Formula & Theory & Volume of the unit cell [Å³] & Number of formula units Z \\
\hline
rock-salt cadmium selenide & HSE06 hybrid DFT & 184.0 & 4 \\